DFT results

formula	space group	case	functional	remark	result	observed
Sn₄SeS₃	Pm	-	HSE06 hybrid DFT	-	electronic part of the relative permittivity (ε_el) 12.6; RI 3.55; birefringence magnitude 0.249; below-gap reflectance 0.314; high-frequency polarizability α_∞ 38.3 Å³ per formula unit	-
Sr2VN3	C2/c	S on N's site, site 8f at 0.22 0.34 0.37, in the growth that favours it most	r2SCAN with HSE06 band edges	further charges may be stable	formation energy E_f of the defect with charge 0 for a Fermi level at the top of the valence band 2.05 eV	-
trinickel phosphide (Ni₃P)	I4̄	-	GGA-PBE	-	E_form -0.45 eV per atom	formation enthalpy -52.4 kcal/mol (298 K)
C26H34I2N6Ni	P-1	-	r2SCAN+rVV10	-	electron band mass 9.20 m_0	-
Ti2TaW2Mo4	C2/m	-	EAM (force field)	-	lowest ω_opt(Γ) (< 0 if imaginary) 100.6 cm-1	-
Hg₂PBrCl	C2/m	substitutional selenium on the chlorine site	HSE06 hybrid DFT	-	(+/3+) defect level above the top of the valence band 0.39 eV; (+/3+) defect level below the bottom of the conduction band 1.74 eV; (-/+) defect level above the top of the valence band 0.93 eV; (-/+) defect level below the bottom of the conduction band 1.20 eV	-
lead metavanadate (PbV₂O₆)	P3̄1m	-	SevenNet-l3i5 (machine-learned potential)	-	lowest ω_opt(Γ) (< 0 if imaginary) -226.1 cm-1	-
Zn₂NaRbP₂	P3̄m1	substitutional oxygen on the phosphorus site, growth conditions giving the lowest defect formation energy	r2SCAN with HSE06 band edges	-	formation energy E_f of the defect with charge +1 for a Fermi level at the top of the valence band 1.69 eV	-
SrHf0.5Sn0.5O3/K0.5Ag0.5TaO3 on K0.5Ag0.5TaO3(001)	-	-	a dielectric-dependent hybrid + spin-orbit coupling	this method failed a lab check: barrier for electrons	conduction band offset (K₀.₅Ag₀.₅TaO₃ relative to SrHf₀.₅Sn₀.₅O₃) -2.616 eV	-
Sn2InTe4	P2/m	-	r2SCAN meta-GGA	-	mean distance between the tin site and the 6 closest atoms 3.083 Å	-
Sc4AgAuGa2	R-3m	-	r2SCAN meta-GGA	-	R at λ = 450 nm 43 %; R at λ = 550 nm 45 %; R at λ = 633 nm 44 %; R at λ = 650 nm 44 %	-
AlAu₄Ag₃	P4/mmm	-	r2SCAN meta-GGA	-	V_zz at the Al nucleus -0.16 ×10²¹ V/m²; electric field gradient asymmetry η at the aluminum nucleus 0.00; magnitude of the Al quadrupole coupling constant 0.571 MHz; highest nuclear quadrupole resonance frequency of aluminum 0.171 MHz	-
In₄AuBa	Cmcm	-	r2SCAN meta-GGA	-	lightness in the CIE L*a*b* color space 86; color coordinate a* 1; colour coordinate b* 3; CIELAB chroma 3	-
UTm₆O₁₂	R3̄	substitutional niobium on the uranium site	r2SCAN with HSE06 band edges	-	unpaired-electron count n_unp at a net charge of +1 0.00; unpaired-electron count n_unp at a net charge of 0 1; unpaired-electron count n_unp at a net charge of -1 0.00	-
Zn₇MgSe₈	F4̄3m	magnesium monovacancy, growth conditions giving the lowest defect formation energy	r2SCAN with HSE06 band edges	further charges may be stable	formation energy with the Fermi level at midgap 1.13 eV	-
manganese metavanadate (MnV₂O₆)	C2/c	temperature: 300 K	r2SCAN+U	-	cutoff frequency for 50% of the phonon heat transport in 100 nm grains 80 cm-1; cutoff frequency for 90% of the phonon heat transport in 100 nm grains 576 cm-1	-
In₂AgAsTe₂	I4̄m2	-	HSE06 hybrid DFT	-	calculated min. direct gap 0.52 eV; calculated E_gap with SO coupling 0.32 eV; calculated lowest direct energy gap with spin–orbit effects 0.32 eV	-
strontium tellurate (SrTeO₄)	Pbcn	-	r2SCAN meta-GGA	-	average net Bader charge per Sr atom 1.70 e; average net Bader charge per Te atom 3.39 e; average net Bader charge per O atom -1.27 e	-
CoLa₂GeN	P2₁/m	-	r2SCAN meta-GGA	-	single-crystal elastic constant C46 -3.2 GPa	-
(ClF2)(AsF6)	C2/c	-	r2SCAN+rVV10	-	average net Bader charge per As atom 3.26 e; average net Bader charge per Cl atom 1.49 e; average net Bader charge per F atom -0.59 e	-
calcium hafnate (CaHfO₃)	R3c	-	GGA-PBEsol	-	lowest ω_opt(Γ) (< 0 if imaginary) 158.6 cm-1	-
Ca2MgBiSb	Cmc21	-	r2SCAN+rVV10	without LO-TO splitting	highest Γ-point phonon frequency 263 cm-1	-
Hf contact on BeTe(110)	-	-	r2SCAN with HSE06 band edges	this method failed a lab check: a barrier's change between two contacts on one III–V crystal; this method failed a lab check: a barrier's change between two nitrides or other such compounds on Si or Ge	n-type barrier height 1.43 eV; p-type barrier height 0.983 eV	-
CsCl-type TmTl(100)/monoclinic Ga₂O₃(100) interface	-	-	r2SCAN+rVV10	-	minimum distance across the interface d_min 2.01 Å; interface dipole -0.51 eV	-
Tl4O3	P21/m	-	r2SCAN+rVV10	-	calculated bandgap 0.91 eV	-
C12H13NO8	P-1	-	r2SCAN+rVV10	-	electron band mass 6.20 m_0	-
CrRe2Se4	P1	-	r2SCAN meta-GGA	-	net magnetic moment μ 0.00 μ_B/atom	-
CuSnB₂O₆	P1̄	-	r2SCAN shifted to the HSE06 gap	-	direct-transition absorption onset at α = 1 × 10⁴ cm⁻¹ 4.14 eV; calculated offset of the absorption onset above the band gap 0.07 eV; direct-transition absorption onset at α = 10 × 10⁴ cm⁻¹ 5.39 eV; direct optical absorption coefficient α at λ = 589 nm 0.00 per μm; photovoltaic efficiency limit of a 0.5 μm film from direct optical transitions 0.0 %	-
AgAuCaLa	F4̄3m	-	MS0	-	average DOS within approximately ±0.2 eV of the Fermi level 0.691 states/eV per atom; average band velocity magnitude at E_F 4.954 10⁵ m/s	-
Mn₂C	Pbcn	-	r2SCAN meta-GGA	-	resistivity–mean free path product along the worst axis 19.7 ×10⁻¹⁶ Ω m²; transport spin polarization P_t 32 %	-
Pd2Pt8In	C2/m	-	r2SCAN meta-GGA	-	E_form -0.17 eV per atom	-
SnAu₂Sb	Pmmm	121Sb Mössbauer parameters	r2SCAN meta-GGA	-	chemical isomer shift of antimony with respect to InSb -1.88 mm/s; antimony nuclear quadrupole coupling e²Qq -1.34 mm/s; V_zz at the Sb nucleus 3.06 ×10²¹ V/m²; electric field gradient asymmetry η at the antimony nucleus 0.36	-